First-principles data

Crystal, Space group, Method, Remark, Result
ScHfS, P4/nmm, DFT (r2SCAN), -, mean atomic volume 19.7 Å3/atom
tetragonal MgZnGe2As4, I-4, DFT (r2SCAN), -, density 4.70 g cm⁻³; decomposition energy (negative if stable) 16 meV atom⁻¹; cohesive energy per atom 3.08 eV atom⁻¹
Ba2YScS5, Cmc21, r2SCAN+rVV10 and r2SCAN, -, elastic modulus c44 31.2 GPa; elastic modulus c55 28.4 GPa; elastic modulus c66 33.5 GPa
tetragonal ZnFeSi4O10, P4/ncc, r2SCAN+U, -, net magnetic moment μ 0.00 μ_B/atom
hexagonal intermetallic TaZn2, P63/mmc, DFT (r2SCAN), without LO-TO splitting, highest phonon wavenumber at q = 0 (without LO–TO splitting) 323 1/cm
monoclinic K2TeI6 (potassium hexaiodotellurate(IV)), P21/c, r2SCAN+rVV10 and r2SCAN, -, Fröhlich coupling constant α for electrons 1.86; conduction-band polaron binding energy 32 meV; polaron-renormalized electron effective mass 0.97 m_0; Fröhlich coupling constant α for holes 2.79; hole polaron stabilization energy 49 meV; polaron-renormalized hole effective mass 2.9 m_0
monoclinic PdH6C4O4 (Pd(OAc)2), P21/m, r2SCAN+rVV10, -, average volume of palladium atoms by Bader partitioning 15.9 Å³; average volume of hydrogen atoms by Bader partitioning 6.6 Å³; average volume of carbon atoms by Bader partitioning 8.0 Å³; average volume of oxygen atoms by Bader partitioning 15.3 Å³
monoclinic Tl3LaNp2Se6 (thallium lanthanum neptunium selenide), C2/m, r2SCAN+rVV10, -, La local moment 0.03 μB; Np local moment 3.71 μB